r2SCAN+rVV10 run on SrCa2GaN (strontium calcium gallium nitride) [No. 123] finished: field gradient Vzz (Sr) = -15.8 ×10²¹ V/m², field gradient's asymmetry (Sr) = 0.25, quadrupole coupling size (Sr) = 117 MHz, highest NQR line (Sr) = 19.4 MHz, field gradient Vzz (Ca) = -10.4 ×10²¹ V/m², field gradient's asymmetry (Ca) = 0.09
a dielectric-dependent hybrid + SOC run on β-AlGaO3/β-Al0.5Ga1.5O3 on β-AlGaO3(−201) (remark: this method failed a lab check: barrier for holes) finished: hole barrier from the first layer into the second = -0.167 eV
r2SCAN+rVV10 run on NbTeBr3 [No. 13] finished: electron mass (normal to the ab plane) = 0.77 m_e, electron mass (along b) = 4.0 m_e, electron mass (along a) = 4.1 m_e
PET-OMAD-S (machine-learned potential) run on YInGaAlAs4 [Pm] finished: formation energy = -0.42 eV/atom
r2SCAN+rVV10 run on Tl3SeI [No. 194] finished: energy above hull = 38 meV/atom, cohesive energy = 2.76 eV/atom, density = 7.52 g/cm³, formation energy with spin-orbit coupling = -0.448 eV/atom
DFT (r2SCAN) run on Y2RuAl4Ge2 (yttrium ruthenium aluminum germanide) [No. 139] finished: resistivity times mean free path along worst axis = 31.4 ×10⁻¹⁶ Ω m²
DFT (r2SCAN) run on Mo2BC [No. 63] finished: colour CIELAB (L*) = 83, colour CIELAB (a*) = 0.00, colour CIELAB (b*) = 1, colour CIELAB (C*) = 1
r2SCAN+rVV10 run on RbKTe5 (rubidium potassium telluride) [No. 8] finished: electron mass (at 27° from [101]) = 0.061 m_e, electron mass (at 13° from [10−1]) = 1.9 m_e, electron mass (along b) = 2.6 m_e